First-principles data

PBEsol+DMFT at 600 K, paramagnetic run on Sr2Mn2O5 (space group No. 55), double counting: following, kelvin: 600 finished: PM-phase electronic gap within DMFT = 1.3 eV, largest long-lived local moment along one axis in paramagnetic DMFT = 3.9 Bohr magnetons, largest instantaneous local magnetic moment along one axis from DMFT = 3.95 Bohr magnetons